- Sc6Mg5Ge (Cmmm): r²SCAN formation energy -0.17 eV/atom
- Tl2CuBr4 (P4/mmm): r2SCAN+U+rVV10 field gradient Vzz (Tl) 2.77 ×10²¹ V/m², field gradient's asymmetry (Tl) 0.85, field gradient Vzz (Cu) -5.24 ×10²¹ V/m², field gradient's asymmetry (Cu) 0.00, quadrupole coupling size (Cu) 27.9 MHz, highest NQR line (Cu) 13.9 MHz